{"formula": "SrPdIn", "sg": "P-6m2", "xc": "BLYP", "formation energy per atom [eV atom⁻¹]": -0.7}
{"formula": "P2S7", "sg": "P-1", "xc": "r2SCAN+rVV10", "formation energy per atom [eV atom⁻¹]": -0.2}